Simulation summary

Calculations on glassy Ta$_{22}$Ge$_5$Ti$_{2.7}$O$_{70.3}$ with r2SCAN+rVV10 (remark: a learned potential made the glass) yield a minimum thermal conductivity at 300 K (Cahill-Pohl model) of 0.77 W m-1 K-1, a κ$_{min}$ (Cahill-Pohl, high-T limit) of 0.83 W m-1 K-1, a longitudinal acoustic velocity of 4.11 km/s and a shear sound velocity of 2.27 km/s. With HSE06, we obtain for FeSn2(BO3)2 [C2/m] a high-frequency dielectric constant ε$_∞$ of 4.47, a real part of the refractive index of 2.12, a Δn of 0.210, a below-bandgap Fresnel reflectance of 0.128 and a high-frequency polarizability α$_∞$ of 18.1 Å³ per formula unit. Calculations on SrCr(PO4)2 [P-1] with r2SCAN+U yield an energy above the convex hull of 113 meV per atom and a density of 3.61 g/cm^3. With PET-OMAD-S (machine-learned potential), we obtain for Ca$_5$Mg$_4$Al [P4/mmm] (remark: without LO-TO splitting) a highest-frequency Γ mode without LO–TO splitting of 212 cm-1. Calculations on SnZrVS$_6$ [P3m1] with HSE06 yield a highest spin moment of any atom of 1.191 μ_B. Calculations on Nb$_5$Mo$_4$Al [P4/mmm] with r²SCAN yield a bulk modulus K of 205 GPa. With r²SCAN, we obtain for Cr$_3$MnAs$_4$ [P2/m] a N(E$_F$) of 0.25 per eV per atom. Calculations on Y$_4$GeSe$_2$S [P2/m] with r²SCAN (remark: metallic, and in good metals electrons carry most of the heat) yield a B/G of 1.54, a longitudinal sound velocity v$_L$ of 5.26 km/s, a transverse wave speed c$_T$ of 3.10 km/s, an average speed of sound of 3.44 km/s, a Debye temperature of 356 K and a minimum lattice thermal conductivity of 0.77 W m-1 K-1. Calculations on IrIn$_4$S [Imma] with r²SCAN yield a Bader volume averaged over Ir sites of 26.8 Å³, a Bader volume averaged over In sites of 21.8 Å³ and a Bader volume averaged over S sites of 24.8 Å³. With r2SCAN with spin–orbit coupling, we obtain for conduction electrons in ordered Hg$_{0.5}$Cd$_{0.5}$Se [Cm] (remark: The undoped crystal's own electrons and holes change the coefficient by 10 μV/K or more up to 10¹⁸ per cm³ at 600 K and up to 10¹⁹ at 900 K, and the second set's often at heavier doping and lower temperature too. Those values hang on the gap, and on giving electrons and holes the same relaxation time. r2SCAN usually makes a gap too narrow. HSE06 gives these bands a gap of 0.54 eV) a S at carrier concentration 1e+18 cm⁻³ and T = 300 K of -88 μV/K and a S at carrier concentration 1e+19 cm⁻³ and T = 300 K of -40 μV/K. Calculations on In$_4$GaBi [P4/mmm] with r²SCAN yield an imaginary dielectric function ε$_2$ (interband only) at 0.5 eV of 206, an imaginary dielectric function ε$_2$ (interband only) at 0.75 eV of 103, an imaginary dielectric function ε$_2$ (interband only) at 1 eV of 68, an imaginary dielectric function ε$_2$ (interband only) at 1.25 eV of 38, an imaginary dielectric function ε$_2$ (interband only) at 1.5 eV of 27 and an imaginary dielectric function ε$_2$ (interband only) at 2 eV of 17. With r²SCAN, we obtain for Mg3Sn5 [Cmmm] a shortest Mg–Sn distance of 3.03 Å.